DFT results

compound	space group	system	functional	remark	result
trigonal ZnH2CdO2Cl2	P3m1	-	DFT-r2SCAN	-	hole mass (harmonic mean over directions) 1.417 m_e
monoclinic Ge2HCl5	P21/c	-	rVV10	-	hole mass (harmonic mean over directions) 2.697 m_e
orthorhombic GaAl4PAs4	Imm2	-	PBEsol+D3(BJ)	-	hole mass (harmonic mean over directions) 0.229 m_e
C7H4I2O	P21	-	r²SCAN+D3(BJ)	-	hole mass (harmonic mean over directions) 1.117 m_e
monoclinic ZnWO4	-	-	DFT-PBEsol	doubtful	hole mass (harmonic mean over directions) 1.068 m_e
tetragonal Cs4RbAuO2S	P4/mmm	-	rSCAN	doubtful	hole mass (harmonic mean over directions) 1.780 m_e
Ag2B2Te3Se	C2	-	DFT (LDA)	-	hole mass (harmonic mean over directions) 0.201 m_e; highest zone-centre vibration of the computed cell 562.8 cm⁻¹
KLaHfTiO6	F-43m	-	DFT-PBEsol	doubtful	hole mass (harmonic mean over directions) 1.303 m_e
monoclinic Cu3AgCd2Si2S4Te4	C2	-	DFT-PBEsol	doubtful: the gap is so narrow that the bands may be inverted	hole mass (harmonic mean over directions) 0.445 m_e
BaCaBiBr	R-3m	-	r²SCAN+D4	-	hole mass (harmonic mean over directions) 1.521 m_e
rhombohedral ordered AlSe0.5S0.5	R3m	-	DFT (LDA)	-	hole mass (harmonic mean over directions) 0.465 m_e
rhombohedral Sc6WO12	R-3	at p = 1.5 GPa	DFT-r2SCAN	-	hole mass (harmonic mean over directions) 1.150 m_e
BeCd3Te2Se2	Cmm2	-	DFT-r2SCAN	doubtful	hole mass (harmonic mean over directions) 0.576 m_e
ZnBiAsSe	R3m	-	DFT-r2SCAN	-	hole mass (harmonic mean over directions) 0.307 m_e
monoclinic WAlO4	C2/m	under biaxial strain of +2.4% in the (001) plane	DFT-r2SCAN	doubtful	hole mass (harmonic mean over directions) 7.665 m_e
K2MgSiTe4	I-4	-	rMGGAC	doubtful	hole mass (harmonic mean over directions) 0.962 m_e
InAl4As4Sb	I-4m2	+2.4% biaxial strain in the (001) plane	DFT-PBEsol	-	hole mass (harmonic mean over directions) 0.176 m_e; energy relative to the unstrained cell 7.898 meV/atom; mean in-plane stress, positive in tension 2.057 GPa
post-perovskite MgGeO3	Cmcm	+1% biaxial strain in the (001) plane, other dimensions held	DFT (LDA)	doubtful	hole mass (harmonic mean over directions) 1.663 m_e
monoclinic MgGa2GeN4	Pm	-	DFT (LDA)	-	hole mass (harmonic mean over directions) 1.214 m_e
rhombohedral Al4C3	R-3m	under +3.38% shear between [0001] and [11-20]	DFT (LDA)	-	hole mass (harmonic mean over directions) 0.759 m_e; energy relative to the unstrained cell 4.373 meV/atom; shear stress 3.671 GPa
C3H5NSe2	P-1	-	r²SCAN+D3(BJ)	-	hole mass (harmonic mean over directions) 1.554 m_e
monoclinic Mg2Y2Cu2AsP3	Cm	-	DFT-r2SCAN	-	hole mass (harmonic mean over directions) 0.298 m_e; highest zone-centre vibration of the computed cell 365.7 cm⁻¹; energy of mixing from MgYCuP2 and MgYCuAs2 in the P3m1 structure 8.680 meV/atom
ZnInAsSe	R3m	-	TM	doubtful: the cell isn't fully relaxed	hole mass (harmonic mean over directions) 0.111 m_e
SnPt2S3Se3	P3m1	-1.6% biaxial strain in the (0001) plane	r²SCAN+D3(BJ)	-	hole mass (harmonic mean over directions) 0.881 m_e; energy relative to the unstrained cell 6.527 meV/atom; mean in-plane stress, positive in tension -3.101 GPa